DFT results

At the r2SCAN level, RaLaFe<sub>2</sub>O<sub>5</sub> (space group Pmm2) shows a minimum coincidence cell area A<sub>min</sub> on Fe(001) (misfit ≤ 2%) of 33 Å² and a misfit strain for the best simple lattice match to Fe(001) of 0.5 %.